DFT results

[DFT-HSE06] SnAu2Sb (10-10) in R-3m, #166, 11.7 Å film: calculated band-gap energy = 0.0 eV
[DFT-HSE06] Ba2SiSb2As2 in Fdd2: calculated band-gap energy = 0.7 eV
[DFT-HSE06] InAg6F12 in R-3, #148: calculated band-gap energy = 0.3 eV
[DFT-HSE06] SnGeIn2S5 in R3m, #160: calculated band-gap energy = 0.0 eV